Within r²SCAN+U, Tb2NiMnO6 [P21/c] (remark: 4f levels left out; 4f moments left out) is found to have a calculated gap's slope with the logarithm of the volume of -1.59 eV, a gap's slope with pressure of 8.1 meV per GPa and a growth of the moments for 1% more volume of 0.23 %.